HSE06 predicts that Cu2MnZrSe4 [Fmm2] has a highest spin moment of any atom of 4.533 Bohr magnetons.
the study of a defect (r2SCAN, against HSE06's band edges, with one trapped carrier's self-interaction removed) gives an Oᵢ center in Mg₂SeS [No. 115] a mid-gap defect formation energy in the most favourable chemical-potential limit of 1.95 eV and an interstitial E_f at E_F = E_g/2 (elemental chemical potential) of -1.09 eV.
HSE06 predicts that a (112̄0)-oriented Mg₂NiO₃ surface [No. 164] (4.5 Å thick film) (remark: doubtful: the run may have ended in a false, metastable or unconverged electronic or spin state) has a surface ionization potential (IP) of 3.3 eV.
r2SCAN gives BaGa2Al2 [P4/nmm] (remark: metallic, and in good metals electrons carry most of the heat) a ratio of bulk modulus to shear modulus of 1.46, a speed of sound (longitudinal) of 4.68 km/s, a transverse wave speed c_T of 2.80 km/s, a mean acoustic wave velocity of 3.10 km/s, a θ_D of 326 K and a κ_L,min of 0.71 W m⁻¹ K⁻¹.